Computed values

RbKHgZnAs2 (space group P3m1, no. 156) | r²SCAN+rVV10 | E_f -0.48 eV per atom
Ni5Ag3In4 (space group P3m1) | r²SCAN | D(E) averaged from about 0.4 eV below to about 0.4 eV above E_F 0.581 states/eV per atom